formula, space group, system, functional, surface ionization energy [eV]
(010) hafnium carbodiimide surface, #60, -, r2SCAN+rVV10, 6.8
(110) Cd₂OSe surface, #122, film thickness 7.9 Å, DFT-r2SCAN, 5.8